1. SrV2O6 (C2/c): r2SCAN electron Fröhlich coupling constant 6.37, αh 9.35, averaged LO-phonon energy ELO 55 meV
2. Bi3GaS6 (Cmc2_1): r2SCAN+rVV10 and r2SCAN electron Fröhlich coupling constant 1.13, e⁻ polaron binding energy 30 meV, e⁻ polaron eff. mass 0.49 m0, averaged LO-phonon energy ELO 26 meV